Calculated properties

We ran HSEsol on Ba$_{5}$Al$_{16}$S$_{29}$ (P1, No. 1) and found that its cell volume (Z = 1) is 1154 Å³.
When BaGeP$_{2}$Se$_{8}$ (C2/m, No. 12) is calculated with AM05, the unit cell volume is 619.0 Å³, the number of formula units Z is 2 and the volume per atom is 25.79 Å³.
We ran vdW-DF-cx on InGaO2 (P63/mmc) and found that its volume of the conventional unit cell (8 atoms) is 104.1 Å³ and its volume per atom is 13.01 Å³.
When AgAl (P6$_{3}$/m, No. 176) is calculated with PBEsol, the unit-cell volume (Z = 6) is 210.9 Å³.
When BaYCuTe3 (Cmcm) is calculated with WC, the cell volume V (24 atoms) is 720.2 Å³.
When TaNiPdAu (F222, No. 22) is calculated with HSE06, the unit cell volume (Z = 4) is 236.4 Å³.
We ran PBEsol+U+D4 on ordered Mg$_{0.5}$Zn$_{0.5}$O (R$\bar{3}$m, No. 166) and found that its unit cell volume (hexagonal axes) is 113.0 Å³, its number of atoms in the cell is 12 and its volume per atom is 9.417 Å³.
When Sr$_{2}$HfTaO$_{6}$ (P4/mmm, No. 123) is calculated with SevenNet-0 (machine-learned potential), the conventional cell volume (Z = 1) is 138.5 Å³.